Calculated properties

Task: estimate the r2SCAN+rVV10 with HSE06 band edges result for Pbam PbZrO3(001) on P4/nmm CaHI(001).
Answer: VBM of PbZrO3 relative to CaHI 1.22 eV and CBM of PbZrO3 relative to CaHI 0.84 eV

Q: What does r2SCAN give for BaMg2ZnSi (I4mm)?
A: The stiffness matrix element C11 is 90.0 GPa, the stiffness matrix element C12 is 20.5 GPa, the stiffness matrix element C13 is 27.5 GPa, the stiffness matrix element C33 is 74.1 GPa, the stiffness matrix element C44 is 40.0 GPa and the stiffness matrix element C66 is 33.4 GPa.

Q: What does r2SCAN give for Ga3Al5 (Cmmm)?
A: The bulk resistivity at room temperature is 5.1 μΩ-cm.

Task: estimate the r2SCAN result for Ni2B (I4/mcm) (300 K).
Answer: median free path ℓ of the phonons that carry heat 25 nm, thermal-conductivity-weighted median phonon group velocity 3.3 km/s and median lifetime of the phonons responsible for heat conduction 6.4 ps

Q: What does r2SCAN give for Sr2CmOsO6 (P21/c)?
A: The absolute local spin moment on curium including SOC is 6.03 μ_B, the magnitude of m_s(Os) with SOC is 1.30 μ_B and the total spin moment (SOC included) is 3.93 μB per formula unit.

Task: estimate the r2SCAN+U result for Rb2MnTeO6 (P-31c).
Answer: energy above hull (E_hull) 0.0 meV/atom, ρ_calc 4.86 g cm⁻³ and formation energy per atom including spin-orbit coupling -1.678 eV atom⁻¹

Task: estimate the LDA result for Y3LuB4 (Cm) ((001)-plane biaxial strain: -1.6%).
Answer: DOS within ~0.2 eV of E_F 0.658 states/eV per atom

Task: estimate the r2SCAN result for a Ti3Mn gate electrode on a-Al2O3 (remark: a learned potential made the glass; this method failed a lab check: effective work function on HfO₂).
Answer: Φ_m,eff 3.696 eV

Q: What does HSE06 give for Cu3CrS4 (P-43m)?
A: The calculated bandgap E_g for a single spin orientation is 2.82 eV.

Q: What does rSCAN give for LaFeN2 (P3_121)?
A: The DOS within ~0.4 eV of E_F is 0.560 states/eV per atom, the spin polarization P close to the Fermi level is -25.42 % and the largest local magnetic moment (spin contribution) is 2.449 μ_B.

Q: What does r2SCAN give for Hf36NiSi17C18 (P-6m2)?
A: The ρ_calc is 10.70 g cm⁻³, the E_compound − E_competing phases is 145 meV/atom, the atomization energy per atom is 7.08 eV atom⁻¹ and the D(E_F) is 0.35 per eV per atom.

Task: estimate the r2SCAN result for Li2LaTa2O7 (I4/mmm).
Answer: occupation n_2p per O atom 5.0 and centroid of the occupied O 2p PDOS (E_F = 0) -6.67 eV